DFT results

crystal & space group & case & functional & result \\
\hline
As5 Sc6 Te1 & C2/m & (131) face, top layer Sc, then Sc$_4$As$_5$Te & r²SCAN & tensile surface stress averaged over directions 1.8 N/m \\
Al2 As2 Ca1 & R$\bar{3}$m & - & r²SCAN & shear modulus 44 GPa; Young's modulus 108 GPa \\